Task: estimate the DFT-r2SCAN result for MgYScHfO6 (R3) (-1.2% biaxial strain in the (0001) plane).
Answer: strain normal to the (0001) plane 0.963 %